{"formula": "Mo3N4W", "sg": "P-6m2, #187", "xc": "LDA", "conventional cell volume [Å³]": 155.0, "number of formula units Z": 2}
{"formula": "AlFeLa2O6", "sg": "P4/mmm, #123", "xc": "PET-OMat-S (machine-learned potential)", "conventional cell volume [Å³]": 113.2, "number of atoms in the cell": 10}